Computed values

- ferric titanate (C2/c, No. 15): r2SCAN+U elastic constant C46 7.0 GPa
- CoPt2Se6 (C2/m, No. 12): r2SCAN+rVV10 (remark: elastically unstable) elastic constant C44 37.6 GPa, elastic constant C55 7.4 GPa, elastic constant C66 0.0 GPa, elastic constant C15 -4.3 GPa, elastic constant C25 15.3 GPa, elastic constant C35 13.2 GPa
- Rh3Zn2Ge (Cmmm, No. 65): r²SCAN elastic constant C11 329 GPa, elastic constant C12 138 GPa, elastic constant C13 154 GPa, elastic constant C22 327 GPa, elastic constant C23 151 GPa, elastic constant C33 295 GPa
- BaAg2TeSe4 (I222, No. 23): r2SCAN+rVV10 (remark: elastically unstable) elastic constant C44 -14.8 GPa, elastic constant C55 -2.9 GPa, elastic constant C66 9.0 GPa